Calculated properties

Within r2SCAN+U, TiUNaO₅ (C2/c) is found to have a size of the Ti NMR quadrupolar coupling C_Q of 15.1 MHz and a highest Ti NQR frequency of 3.10 MHz.
Within r2SCAN+rVV10, Ga₂Mg₂Se₂S₃ (P3̄m1) is found to have a phonon cutoff frequency of 462 cm-1, a ⟨ω_ph⟩ of 206 cm-1, a Debye temperature θ_D from the average phonon frequency of 396 K, a largest phonon band gap of 47 cm-1, a vibrational zero-point energy of 38.4 meV/atom and a specific heat at constant volume at 298 K of 0.462 J g⁻¹ K⁻¹.
Within HSE06 with spin–orbit coupling, Ag₂BaGeS₄ (I4̄2m) is found to have an intrinsic Seebeck coefficient at 900 K with DOS scattering of -807 μV/K.
Within r2SCAN+rVV10, C12H21BrO3 (P-1) is found to have an electron effective mass m* of 4.00 m_e.